| Crystal | Symmetry | Method | Remark | Magnetic moment [μB/formula unit] |
|---|---|---|---|---|
| LaCuC | C2/m, No. 12 | r2SCAN+rVV10 | - | 0.00 |
| L12-ordered Fe₃Pd | - | r2SCAN | - | 9.19 |
| Cs₃Na₂Ti₈O₁₈ | Pm, No. 6 | r2SCAN | the magnetic order is undecided | 1.00 |
| CoNi₄Cu₂ | C2/m, No. 12 | r2SCAN | another spin order may be lower | 4.36 |
| Co₇Ir | P4/mmm, No. 123 | r2SCAN | another spin order may be lower | 14.03 |
| CHAsO | Cmc2₁, No. 36 | optB86b-vdW | - | 0.00 |
| CoRuP | P6̄2m, No. 189 | r2SCAN+rVV10 | - | 1.52 |
| Ta₅Cu₃Si₅ | Cm, No. 8 | PBE | - | 0.00 |